DFT results

[r²SCAN] Mo8W2Nb in C2/m: color coordinate L* = 81, colour parameter a* = 2, yellowness (b*) = -1, CIE 1976 a,b chroma = 2
[r²SCAN] Sc4NS3 in Cmmm: color coordinate L* = 65, colour parameter a* = 12, yellowness (b*) = 28, CIE 1976 a,b chroma = 31